Calculated properties

GFN1-xTB (tight binding) gives PbSi7C2 (space group Cm) an electronic density of states near the Fermi level (within about 0.2 eV) of 0.067 states/eV per atom. mBEEF gives HgGeSe (space group P3m1) an electronic density of states near the Fermi level (within about 0.2 eV) of 0.127 states/eV per atom.